DFT results

Task: estimate the the study of a defect (r2SCAN+rVV10, along one configuration coordinate) result for Rh on Ni's site in O1-NiO2 (P-3m1).
Answer: FWHM of the defect emission band at room temperature 0.14 eV

Q: What does the study of a defect (r2SCAN, along one configuration coordinate) give for palladium at the aluminum position (Pd_Al) in ordered In0.25Al0.75P (P-43m, no. 215)?
A: The FWHM of the defect emission band at room temperature is 0.26 eV and the Huang–Rhys parameter S of the defect center is 6.1.

Task: estimate the the study of a defect (r2SCAN, along one configuration coordinate) result for Bi on Sn's site in Cd2SnSiP4 (I-4).
Answer: FWHM of the defect emission band at room temperature 0.25 eV and Huang–Rhys parameter S of the defect center 4.7